First-principles data

crystal & space group & functional & result \\
\hline
Ti$_2$Ni$_3$Ga & P-3m1, #164 & r2SCAN & unit-cell volume 76.92 Å³; number of formula units Z 1 \\
LaYPd$_6$ & Fm-3m, #225 & PBEsol & unit-cell volume 552.6 Å³; number of formula units Z 4; volume per atom 17.27 Å³ \\
ordered CdS$_{0.75}$Te$_{0.25}$ & Amm2, #38 & Stillinger-Weber (force field) & unit-cell volume (16 atoms) 430.9 Å³; volume per atom 26.93 Å³ \\
Y4InN5 & R-3m & r2SCAN & unit-cell volume (hexagonal axes, Z = 3) 426.9 Å³ \\
LuThIr & Pnma, #62 & r2SCAN & unit-cell volume 295.3 Å³; number of formula units Z 4 \\
AlMg$_2$SbO$_6$ & R3, #146 & HSE06 & unit-cell volume (hexagonal axes, 30 atoms) 299.3 Å³; volume per atom 9.977 Å³ \\
Y$_2$NbS$_5$ & Pnnm, #58 & r²SCAN+rVV10 & unit-cell volume (32 atoms) 638.7 Å³; volume per atom 19.96 Å³ \\
NaLaIn2Br6 & R3 & r2SCAN & unit-cell volume (hexagonal axes) 1105 Å³; number of atoms in the cell 30; volume per atom 36.84 Å³ \\
FeCoPdNi & R3m, #160 & PET-OMat-S (machine-learned potential) & unit-cell volume (hexagonal axes, 12 atoms) 148.3 Å³; volume per atom 12.36 Å³ \\
GeI$_2$ & Pnma, #62 & r²SCAN+D4 & unit-cell volume 456.4 Å³; number of atoms in the cell 12 \\
FeRhAl$_2$ & P4/mmm, #123 & r2SCAN & unit-cell volume 102.4 Å³; number of formula units Z 2 \\
GeSi$_5$ & P-3m1, #164 & PET-OMAD-S (machine-learned potential) & unit-cell volume (12 atoms) 245.3 Å³; volume per atom 20.44 Å³ \\
NiWAs$_2$ & P6$_3$/mmc, #194 & PBEsol & unit-cell volume (Z = 2) 119.5 Å³ \\
KSr$_3$Hf$_2$Nb$_2$O$_{12}$ & P-4m2, #115 & r2SCAN & unit-cell volume 269.2 Å³; number of formula units Z 1 \\
Zr$_3$Cd$_3$Cu$_2$ & P-62m, #189 & HSEsol & unit-cell volume (8 atoms) 149.2 Å³ \\
Ba$_4$AuZn & P4/mmm, #123 & HSE06 & unit-cell volume (6 atoms) 262.2 Å³ \\
Ta2Au3 & Fmmm & PET-OMAD-S (machine-learned potential) & unit-cell volume 339.1 Å³; number of atoms in the cell 20; volume per atom 16.96 Å³ \\
ordered ZnTe$_{0.25}$Se$_{0.75}$ & P-43m, #215 & PBE & unit-cell volume 199.4 Å³; number of atoms in the cell 8; volume per atom 24.93 Å³ \\
ordered Mg$_{0.5}$Cd$_{0.5}$O & R3m, #160 & r2SCAN & unit-cell volume (hexagonal axes) 168.2 Å³; number of atoms in the cell 12 \\
Ga2B2N3As & Pmm2 & rVV10 & unit-cell volume 118.5 Å³; number of formula units Z 1 \\
La$_3$PdN & P2/m, #10 & r²SCAN+rVV10 & unit-cell volume 247.8 Å³; number of atoms in the cell 10 \\
YH3 & Fm-3m & r2SCAN & unit-cell volume (Z = 4) 137.1 Å³ \\
TiMnIrRu & P-43m, #215 & PET-OMat-S (machine-learned potential) & unit-cell volume 230.5 Å³; number of formula units Z 4 \\
Co$_3$Pt$_3$PdZn & P4mm, #99 & PBEsol & unit-cell volume (Z = 1) 105.0 Å³ \\